Calculated properties

HSE run on RaPuCl6 in R-3 finished: theoretical band gap = 2.8 eV
r2SCAN+rVV10 with HSE06 band edges run on trigonal CaMg2As2(0001) with a rhombohedral Bi(0001) overlayer (remark: this method failed a lab check: a barrier's change between two metals on one substrate) finished: electron barrier = 1.62 eV, hole barrier = 0.22 eV